Calculated properties

FeGaIr2PdTi2Zn (I2_12_12_1, orthorhombic) was studied in r2SCAN, where its density of states within about 0.4 eV of the Fermi level equals 0.374 states/eV per atom, its spin polarisation near the Fermi level equals -3.38 % and its largest spin moment on one atom equals 1.337 μB.

Within LAK, Nb2Se8TaW (P-6m2, hexagonal) is found to have a density of states within about 0.4 eV of the Fermi level of 0.530 states/eV per atom.

Au substituting for Si (next to 6 Co and 3 Ti) in TiCoSi (P-62m) (11.1% Au) was studied in r2SCAN (remark: doubtful: the average over energy may be far from the value at the Fermi level itself, and can even change the other way), where its density of states within about 0.4 eV of the Fermi level equals 0.667 states/eV per atom.

Within PBEsol, an In substitutional on Ge (In_Ge) (next to 1 Ge and 3 Si) in C2Ge3Si7 (P3m1, trigonal) (1 in 12) is found to have a density of states within about 0.4 eV of the Fermi level of 0.150 states/eV per atom.

Within r2SCAN, Ru3Te6V (R-3, rhombohedral) is found to have a density of states within about 0.4 eV of the Fermi level of 0.471 states/eV per atom, a shear modulus (Hill average) of 53.05 GPa, a Young's modulus (Hill average) of 131.6 GPa, an elastic constant C11 of 156.8 GPa, an elastic constant C12 of 53.06 GPa and an elastic constant C13 of 54.34 GPa.

Ba2PtZn3Ga4 (P-4m2) was studied in r2SCAN, where its density of states within about 0.4 eV of the Fermi level equals 0.437 states/eV per atom.

Ag2Al9FeTi4 (Cm, monoclinic) (far pair) was studied in r2SCAN, where its density of states within about 0.4 eV of the Fermi level equals 0.448 states/eV per atom, its spin polarisation near the Fermi level equals -2.68 %, its net spin moment of the cell equals 4.012 μB and its largest spin moment on one atom equals 2.722 μB.

Within HSE12s, BaPt4Au (P-6m2) is found to have a density of states within about 0.4 eV of the Fermi level of 0.506 states/eV per atom, a highest zone-centre vibration of the computed cell of 197.0 cm⁻¹ and an energy of mixing from BaPt5 and BaAu5 in the P6/mmm structure of -4.738 meV/atom.